DFT results

Q: What does MACE-MPA-0 (machine-learned potential) give for CoInS<sub>2</sub> [R-3m]?
A: The cell volume V (hexagonal axes) is 232.0 Å³, the number of formula units Z is 3 and the volume per atom is 19.33 Å³.

Task: estimate the r2SCAN+rVV10 result for pyrochlore silver metaantimonate.
Answer: cell volume V 1078 Å³ and number of formula units Z 16

Task: estimate the DFT-LDA result for InN<sub>3</sub>Y<sub>2</sub> [P-3m1].
Answer: cell volume V (12 atoms) 161.0 Å³ and volume per atom 13.42 Å³

Task: estimate the r2SCAN meta-GGA result for AgAlSi3O8 [P-1].
Answer: cell volume V (26 atoms) 339.3 Å³